{"formula": "orthorhombic C2N2Te", "sg": "Cmce", "xc": "r2SCAN+D3(BJ)", "unit cell volume [Å³]": 872.7, "number of formula units Z": 8}
{"formula": "trigonal Cs2TiF6 (caesium hexafluorotitanate)", "sg": "P-3m1", "xc": "DFT (LDA)", "unit cell volume [Å³]": 150.5, "number of atoms in the cell": 9, "volume per atom [Å³]": 16.72}